Compound & Symmetry & Method & Calculated band gap [eV] \\
\hline
orthorhombic Ge$_2$MoO$_6$ & Pbcn & r2SCAN+U & 1.7 \\
hexagonal Li$_3$Ca$_3$Bi$_2$Sb & P$\bar{6}$2m & HSE06 & 1.4 \\